Calculated properties

Q: What does r2SCAN meta-GGA give for orthorhombic Ga9Pd2Yb3 [Immm, #71]?
A: The elastic stiffness constant C11 is 163 GPa, the elastic stiffness constant C12 is 65.6 GPa, the elastic stiffness constant C13 is 50.9 GPa, the elastic stiffness constant C22 is 132 GPa, the elastic stiffness constant C23 is 54.2 GPa and the elastic stiffness constant C33 is 154 GPa.